{"compound": "Hf2Au2Al", "space_group": "#65", "method": "r2SCAN", "DOS at E_F with SOC [per eV per atom]": 0.56}
{"compound": "Sr2Ir4Ga3Ge", "space_group": "#115", "method": "r2SCAN", "DOS at E_F with SOC [per eV per atom]": 0.45}
{"compound": "Hf6MnSb2", "space_group": "P-62m", "method": "r2SCAN", "DOS at E_F with SOC [per eV per atom]": 0.44}
{"compound": "AgZnTe2", "space_group": "#122", "method": "r2SCAN+rVV10", "DOS at E_F with SOC [per eV per atom]": 0.61}
{"compound": "TaV3Ga2", "space_group": "#12", "method": "r2SCAN", "DOS at E_F with SOC [per eV per atom]": 0.50}
{"compound": "Sc5Au4Ga", "space_group": "#123", "method": "r2SCAN", "DOS at E_F with SOC [per eV per atom]": 0.59}
{"compound": "Hf6CN2", "space_group": "#162", "method": "r2SCAN", "DOS at E_F with SOC [per eV per atom]": 0.82, "cohesion energy calculated with SO coupling [eV atom⁻¹]": 7.09}
{"compound": "InSb2Se", "space_group": "#11", "method": "r2SCAN+rVV10", "DOS at E_F with SOC [per eV per atom]": 0.23}
{"compound": "Pd7ZnSb2As2", "space_group": "#139", "method": "r2SCAN", "DOS at E_F with SOC [per eV per atom]": 0.37}
{"compound": "CaAg4Sb2", "space_group": "#166", "method": "r2SCAN", "DOS at E_F with SOC [per eV per atom]": 0.13}
{"compound": "Y3Co8Sn4", "space_group": "#186", "method": "r2SCAN", "DOS at E_F with SOC [per eV per atom]": 0.56}
{"compound": "W2Rh3Ir3", "space_group": "#38", "method": "r2SCAN", "DOS at E_F with SOC [per eV per atom]": 0.63, "cohesion energy calculated with SO coupling [eV atom⁻¹]": 6.60}
{"compound": "Ag3BiTe4", "space_group": "#12", "method": "r2SCAN+rVV10", "DOS at E_F with SOC [per eV per atom]": 0.39}
{"compound": "IrNb15S32", "space_group": "#1", "method": "r2SCAN+rVV10", "DOS at E_F with SOC [per eV per atom]": 0.23, "cohesion energy calculated with SO coupling [eV atom⁻¹]": 5.41}
{"compound": "Hf7S12", "space_group": "#2", "method": "r2SCAN", "DOS at E_F with SOC [per eV per atom]": 0.30, "cohesion energy calculated with SO coupling [eV atom⁻¹]": 5.84}
{"compound": "HfCo6Si4", "space_group": "P-6m2", "method": "r2SCAN", "DOS at E_F with SOC [per eV per atom]": 0.39, "cohesion energy calculated with SO coupling [eV atom⁻¹]": 5.27}